DFT (r2SCAN) run on Ca2PtSnO6 [P21/c] finished: shear modulus = 77.3 GPa, Young's modulus = 202 GPa, Poisson ratio = 0.31, density = 6.79 g/cm³, hydrostatic bulk modulus = 174 GPa, universal anisotropy index = 0.32